DFT results

K₂WO₄ (C2/m, No. 12) by optB88-vdW -> formation energy -2.44 eV/atom [experiment: formation enthalpy = -1581 kJ/mol]
Sr2Cu2Ga (Immm) by optB86b-vdW (remark: doubtful: it includes the strain energy of another functional's geometry) -> formation energy -0.22 eV/atom
Ba₄AgAuO₄F₂ (C2/m, No. 12) by hybrid DFT (HSE06) -> formation energy -2.37 eV/atom
Zn₂Co₃O₈ (P6₃mc, No. 186) by r²SCAN+U -> formation energy -1.18 eV/atom